Calculated properties

| compound | symmetry | system | functional | remark | result |
|---|---|---|---|---|---|
| tetragonal Al2ZnTi5 | I4/mmm, #139 | - | DFT-r2SCAN | - | interband ε2 (0.5 eV) 62; interband ε2 (0.75 eV) 67; interband ε2 (1 eV) 48; interband ε2 (1.25 eV) 40; interband ε2 (1.5 eV) 27; interband ε2 (2 eV) 17 |
| Li4SrBi2 | R-3m | - | DFT-PBEsol | - | calculated smallest direct gap 0.781 eV |
| AuGa2 on InAlAs2(001) | - | - | r²SCAN with HSE06 band edges | this method failed a lab check: a barrier's change between two contacts on one III–V crystal; this method failed a lab check: a barrier's change between two nitrides or other such compounds on Si or Ge | electron barrier 0.69 eV; hole barrier 0.67 eV |
| triclinic C16H28MnN10O10 | P-1, #2 | - | r²SCAN+rVV10 shifted to the HSE06 gap | - | refractive index at 589 nm (at 20° from a) 1.55; refractive index at 589 nm (at 47° from b) 1.65; refractive index at 589 nm (at 43° from b) 1.69 |
| tetragonal Sn3Ga4InBa2 | P-4m2, #115 | - | DFT-r2SCAN | - | states at the Fermi level per eV per atom of its element (Sn 5p) 0.17 |
| triclinic C16H15FN4O | P-1, #2 | - | r²SCAN+rVV10 | - | electrons per atom (filled shells, C 2p) 2.6; band centre from the valence band top (filled shells, C 2p) -5.49 eV; electrons per atom (filled shells, H 1s) 0.6; band centre from the valence band top (filled shells, H 1s) -6.28 eV; electrons per atom (filled shells, O 2p) 4.6; band centre from the valence band top (filled shells, O 2p) -3.53 eV |
| tetragonal SnGa3Cu4Ca2 | P-4m2, #115 | - | DFT-r2SCAN | - | density 6.01 g/cm³ |
| Ba8In8O19 | Cm | (010) surface, ending in Ba over In2O4, from the bulk band edges | DFT-HSE06 | - | surface electron affinity 1.28 eV |
| rhombohedral Bi3Au8Ca | R3m, #160 | - | DFT-r2SCAN | - | mean Bader basin volume (Ca) 13.8 Å³; mean Bader basin volume (Au) 21.0 Å³; mean Bader basin volume (Bi) 25.3 Å³ |
| tetragonal MnKBrCl2 | P4/mmm, #123 | - | r²SCAN+U+rVV10 shifted to the HSE06 gap | - | refractive index at long wavelengths 1.78; electronic permittivity 3.16; refractive index at 589 nm 1.81; birefringence at long wavelengths 0.032; birefringence at 589 nm 0.038; Abbe number 32 |
| monoclinic Mo2TmSbO9 | C2/c, #15 | - | DFT-r2SCAN | - | mean Bader charge (Tm) 2.34 e; mean Bader charge (Mo) 2.75 e; mean Bader charge (Sb) 2.02 e; mean Bader charge (O) -1.10 e |
| hexagonal Ti2Ta3CN4 | P-6m2, #187 | - | PET-OMat-S (machine-learned potential) | - | bulk modulus 283 GPa |
| rhombohedral Be2CuCsF8 | R-3, #148 | - | DFT-r2SCAN | - | formation energy -2.84 eV per atom |
| Cmcm NbB(001) on I4/mcm CuAl2(110) | - | - | r²SCAN+rVV10 | - | work of separation 3.87 J/m²; shortest distance across 2.19 Å; contact potential -1.09 eV |
| tetragonal AlHf4P | P4/mcc, #124 | - | DFT-r2SCAN | - | calculated band gap with spin-orbit coupling 0.00 eV |
| triclinic In2HgRb2I6 | P-1, #2 | - | r²SCAN+rVV10 | - | mean Bader basin volume (Rb) 30.5 Å³; mean Bader basin volume (Hg) 30.9 Å³; mean Bader basin volume (In) 23.4 Å³; mean Bader basin volume (I) 52.2 Å³ |